Computed values

Crystal  Symmetry  Case  Method  Result
MgCdZn2S4  Cm  -  SevenNet-0+D3(BJ) (machine-learned potential)  volume per atom 22 Å³ per atom
C4H9NO2Te  P-1  -  G0W0+BSE  binding energy E_b of the lowest-energy direct exciton 1.726 eV; lowest optically allowed excitonic transition energy 3.355 eV; n at 589 nm including e–h interaction 1.780
MgCuP  Pnma  electrons as charge carriers  HSE06+SOC  Seebeck coefficient S at T = 600 K and doping concentration 1e+18 cm⁻³ -392 uV/K; Seebeck coefficient S at T = 600 K and doping concentration 1e+19 cm⁻³ -296 uV/K; Seebeck coefficient S at T = 600 K and doping concentration 1e+20 cm⁻³ -123 uV/K
C16H11FO4  P-1  -  r²SCAN+rVV10  C 2p orbital occupancy per atom 2.6; occupied C 2p band center relative to the valence band maximum -5.36 eV; H 1s orbital occupancy per atom 0.6; occupied H 1s band center relative to the valence band maximum -6.24 eV; O 2p orbital occupancy per atom 4.4; occupied O 2p band center relative to the valence band maximum -5.14 eV
Ga5P4Sb  R3m  -  PET-MAD-S 1.6 (machine-learned potential)  bulk modulus 71 GPa
(NH4)4NbW4O15  P-4  -  r2SCAN  net magnetic moment μ 0.0 μ_B/atom
C18H26Cl2N2  P-1  -  r²SCAN+rVV10  formation energy from the elements -0.2 eV per atom
Si2Te3S  C2  -  PET-MAD-S 1.6 (machine-learned potential)  modulus of rigidity (Hill average) 13.98 GPa; Hill-averaged Young's modulus 34.48 GPa; highest Γ-point phonon frequency of the simulation cell 464.2 cm-1; SiS2–SiTe2 mixing energy (I-42d endmembers as reference) 28.62 meV atom⁻¹; polycrystalline Poisson's ratio ν (Hill average) 0.233; longitudinal sound speed in the polycrystalline material 3.105 km/s